Simulation summary

[r2SCAN+D3(BJ)] NbMo3Se6Te2 [P3m1, No. 156]: unit cell volume = 263.5 Å³, number of atoms in the cell = 12, volume per atom = 21.96 Å³
[PBE] NbMoCSi [P3m1, No. 156]: unit cell volume (Z = 1) = 53.35 Å³
[LDA] Sn2SiGeO8 [P1, No. 1]: unit cell volume (12 atoms) = 204.2 Å³
[r2SCAN] Pd4CuNiIn6 [I4/mmm, No. 139]: cell volume (24 atoms) = 405.8 Å³
[SevenNet-l3i5 (machine-learned potential)] Al3FeCo2Ni2 [I4mm, No. 107]: unit-cell volume (16 atoms) = 190.3 Å³
[PBEsol] Na2CdSnSe4 [I-42m, No. 121]: unit cell volume = 392.9 Å³, number of atoms in the cell = 16
[PBEsol] cubic calcium fluoride: conventional cell volume = 159.8 Å³, number of formula units Z = 4
[PBEsol] Rb2HfCl4Br2 [C2/m, No. 12]: volume of the conventional unit cell (Z = 2) = 542.7 Å³
[PBE] VSnO4 [I41md]: unit cell volume = 272.2 Å³, number of formula units Z = 4
[r2SCAN+rVV10] sodium carbide (NaC) [Immm, No. 71]: cell volume (32 atoms) = 768.6 Å³
[LDA] Na [Im-3m]: cell volume V (2 atoms) = 65.91 Å³
[r2SCAN+rVV10] CsLa2CuSeS3 [Cmcm, No. 63]: unit-cell volume (Z = 4) = 882.9 Å³
[PBE] Rh3Ga [I4/mmm, No. 139]: volume of the unit cell (Z = 2) = 112.9 Å³, volume per atom = 14.11 Å³
[GFN1-xTB (tight binding)] GeSiC2 [P-6m2, No. 187] (remark: doubtful: it relaxed to a cell whose proportions differ from the given one's by over 8%): cell volume V = 72.96 Å³, number of atoms in the cell = 4
[r2SCAN] ZrAuAl [Cmcm]: unit-cell volume = 220.9 Å³, number of atoms in the cell = 12
[SevenNet-l3i5 (machine-learned potential)] Nb2Ti3Mn [R-3m, No. 166] (remark: doubtful: it relaxed to a cell whose proportions differ from the given one's by over 8%): unit cell volume (hexagonal axes) = 288.1 Å³, number of atoms in the cell = 18, volume per atom = 16.01 Å³
[rev-vdW-DF2] thallium fluoride (TlF) [Fm-3m, No. 225]: conventional cell volume = 175.7 Å³, number of atoms in the cell = 8
[PET-OMAD-S (machine-learned potential)] TiAl5 [Amm2, No. 38]: unit cell volume (Z = 2) = 191.8 Å³, volume per atom = 15.98 Å³
[rev-vdW-DF2] Ti3S2SeTe3 [R3, No. 146]: unit-cell volume (hexagonal axes, Z = 3) = 630.7 Å³
[PBEsol] Pb4S2SeTe [P3m1]: unit-cell volume = 285.3 Å³, number of formula units Z = 1
[r2SCAN] RbVNF3 [P4mm]: volume of the unit cell = 98.10 Å³, number of formula units Z = 1
[MACE-MPA-0 (machine-learned potential)] Hg4S2TeSe [Pm]: volume of the conventional unit cell = 244.4 Å³, number of formula units Z = 1
[r2SCAN] Y2Mn2Ga2C [C2/m, No. 12]: cell volume V (14 atoms) = 250.7 Å³
[PBE+D3(BJ)] bismuth monoiodide (BiI) [Fm-3m, No. 225]: volume of the unit cell (Z = 4) = 292.6 Å³